AlNaSiS4 in I-4 was studied in HSE06, where its unit-cell volume equals 320.0 Å³, its number of atoms in the cell equals 14 and its volume per atom equals 22.86 Å³.